Calculated properties

Compound & Space group & Case & Functional & Remark & Surface energy per unit area [J/m2] & lab value \\
\hline
BaLa$_2$PtO$_5$(100) & P4/mbm & outermost layer La, subsurface 2 O & r²SCAN & - & 1.35 & - \\
AuTi$_5$N$_4$(10$\bar{1}$6) & P6$_3$/mmc & - & GGA-PBEsol & - & 2.09 & - \\
Rb$_2$CaSn$_2$Se$_4$(010) & C2/m & t$_{film}$ = 4.2 Å & BEEF-vdW & doubtful: it includes the strain energy of another functional's geometry & 0.25 & - \\
HgSbAs(121) & I2$_1$2$_1$2$_1$ & - & r2SCAN+rVV10 & perhaps lowered by a distortion & 0.40 & - \\
CaCo2Ge2 & I4/mmm & (103) surface & r²SCAN & - & 1.16 & - \\
AgCuHgSiS$_4$(001) & I$\bar{4}$ & - & r²SCAN & may be polar & 1.05 & - \\
TiPdSi(10$\bar{1}$0) & P$\bar{6}$2m & t$_{film}$ = 14.7 Å & r²SCAN & - & 2.16 & - \\
HfTi$_2$Ga$_2$(100) & P4/mbm & t$_{film}$ = 7.2 Å & HISS & doubtful: it includes the strain energy of another functional's geometry & 2.27 & - \\
TaRhGa(0001) & P6$_3$/mmc & - & r²SCAN & - & 1.95 & - \\
La$_5$Bi$_3$(10$\bar{1}$0) & P6$_3$/mcm & outermost layer Bi, subsurface La & r2SCAN+rVV10 & - & 0.90 & - \\
NaSr$_3$O$_3$F(310) & I$\bar{4}$3m & - & GGA-PBEsol & - & 0.61 & - \\
Heusler PrAu2In(111) surface & - & - & GGA-PBEsol & perhaps lowered by a distortion & 1.07 & - \\
BiInTeO6 & P312 & (10-11) surface & r2SCAN+rVV10 & may be polar & 1.18 & - \\
Al2AsSb & R-3m & (010) surface, 7.6 Å film & HSE06 & doubtful: it includes the strain energy of another functional's geometry & 0.59 & - \\
Fe2O3 & Imm2 & (100) surface & r²SCAN & - & 0.82 & Fe2O3 (R-3c): mean surface energy = 1.357 J/m² \\
Al$_5$P$_3$Se$_3$(110) & Cm & - & r²SCAN & - & 0.75 & - \\
CaIrSn$_3$(100) & I4mm & t$_{film}$ = 9.5 Å & r²SCAN & - & 0.66 & - \\
YMn2SnSi(001) slab & #107 & - & r²SCAN & - & 1.30 & - \\
PbLu6Bi9Te24 & Cm & (001) surface & r2SCAN+rVV10 & - & 0.14 & - \\
RbHS(11$\bar{2}$0) & R3m & t$_{film}$ = 7.7 Å & optB86b-vdW & doubtful: it includes the strain energy of another functional's geometry & 0.28 & - \\
Zr$_5$Pb$_3$O(0001) & P6$_3$/mcm & outermost layer a half layer of Zr$_2$O, subsurface Zr$_3$Pb$_3$ & r²SCAN & - & 1.14 & - \\
monoclinic CaGe$_2$O$_5$(100) & - & outermost layer O, subsurface O and CaGe$_2$O & r²SCAN & - & 0.68 & - \\
ScPdAs(100) & F$\bar{4}$3m & - & r²SCAN & may be polar & 1.37 & - \\
L10 PtZn(100) & P4/mmm & outermost layer a half layer of Pt, subsurface Zn & r²SCAN & - & 1.81 & - \\
LuAl$_3$C$_3$(10$\bar{1}$1) & P6$_3$/mmc & - & r²SCAN & may be polar & 2.22 & - \\
ordered Mg$_{0.5}$Zn$_{0.5}$Se(100) & Pmn2$_1$ & t$_{film}$ = 8.2 Å & r²SCAN & - & 0.47 & - \\
K$_2$TeI$_6$(10$\bar{3}$) & P2$_1$/c & - & r2SCAN+rVV10 & - & 0.20 & - \\
CrThS$_3$(010) & Pnma & outermost layer a half layer of Cr, subsurface S & r²SCAN & - & 0.85 & - \\
NiCu$_2$Al$_6$(211) & I4/mmm & non-spin-polarized & r²SCAN & - & 1.62 & - \\
Cs2GeSe3 & C2/m & (001) surface, ending in Se over Cs & r2SCAN+rVV10 & - & 0.24 & - \\
6-MnP4 & P-1 & (010) surface, ending in MnP4 over MnP2 & r²SCAN & - & 1.68 & - \\
LiB6C & Amm2 & (131) surface & r²SCAN & may be polar & 3.13 & - \\